Crystal & Symmetry & System & Functional & Mean isomer shift against InSb [mm/s] \\
\hline
ZnPt4Ca2Sb3 & P-4m2 & 121Sb Mössbauer effect & r²SCAN & 1.96 \\
Ba3Au4Sb4 & C2/m & 121Sb Mössbauer spectrum & r2SCAN+rVV10 & 0.43 \\
Zr11Sb18 & I-42d & 121Sb Mössbauer effect & r²SCAN & -0.14 \\
PaAcCa2Sb4 & P2/m & 121Sb Mössbauer effect & r2SCAN+rVV10 & 1.00 \\
Sr3AlSb3 & Pnma & 121Sb Mössbauer spectrum & r2SCAN+rVV10 & 1.17 \\
GaCs2Sb2 & Pnma & 121Sb Mössbauer effect & r2SCAN+rVV10 & -0.01 \\
Ca2La4Sb3O2 & I4/mmm & 121Sb Mössbauer spectrum & r2SCAN+rVV10 & 1.51 \\
Sr2Pd4CuSb3 & P-4m2 & 121Sb Mössbauer spectrum & r²SCAN & 1.39 \\